Calculated properties

r2SCAN meta-GGA predicts that Sr2Ca in I4/mmm has a color coordinate L* of 89, a CIELAB a* of -4, a colour coordinate b* of 11 and a metric chroma C*ab of 12.

DFT (PBEsol) predicts that Ba2Ca2SbBiS in I4mm has a conduction-band effective mass of 0.16 mₑ.

HSE06 hybrid DFT gives neutral H at an interstitial site in CaGe₃S₄ in Pm (32-atom simulation cell, with respect to the elemental phases) (remark: doubtful: it includes the strain energy of another functional's geometry) a formation energy of 1.2 eV.

GW (G0W0 from r2SCAN) predicts that Ag₂VO₂(AsO₄) in P1̄ has a theoretical lowest direct bandgap of 3.20 eV, a spectral weight of the quasiparticle peak at the VBM of 0.74, a renormalisation factor Z at the conduction-band minimum of 0.71, a theoretical band gap including spin-orbit coupling of 3.13 eV and a theoretical minimum direct band gap with spin-orbit coupling of 3.17 eV.

r2SCAN meta-GGA gives Pd8InSb2 in C2/m a second-order elastic constant C46 of 3.5 GPa.

r2SCAN with HSE06 band edges predicts that Mn on Zr's site in Zr3TiO8 in I-42m (site 4d at 0 0.5 0.25) has a (+2/+3) triple donor level above the valence band of 0.61 eV, a (+2/+3) triple donor level below the conduction band of 4.52 eV, a (+1/+2) double donor level above the valence band of 0.89 eV, a (+1/+2) double donor level below the conduction band of 4.24 eV, a (0/+1) donor level above the valence band of 1.44 eV and a donor ionization energy (0/+1) of 3.69 eV.

r2SCAN meta-GGA predicts that BaNi3Si2 in P63/mmc has an imaginary dielectric function ε2 (interband only) at 0.5 eV of 55, an imaginary dielectric function ε2 (interband only) at 0.75 eV of 19, an imaginary dielectric function ε2 (interband only) at 1 eV of 15, an imaginary dielectric function ε2 (interband only) at 1.25 eV of 16, an imaginary dielectric function ε2 (interband only) at 1.5 eV of 14 and an imaginary dielectric function ε2 (interband only) at 2 eV of 9.7.

r2SCAN+rVV10 gives Ga₂₀As₄₄Se₃₆ glass (remark: a learned potential made the glass; this method failed its lab check; its conductivities tend to be low) an Allen-Feldman thermal conductivity at 100 K of 0.152 W/(m K), an Allen-Feldman thermal conductivity at 150 K of 0.165 W/(m K), an Allen-Feldman thermal conductivity at 200 K of 0.170 W/(m K), an Allen-Feldman thermal conductivity at 250 K of 0.173 W/(m K), an Allen-Feldman thermal conductivity at 400 K of 0.176 W/(m K) and an Allen-Feldman thermal conductivity at 500 K of 0.176 W/(m K).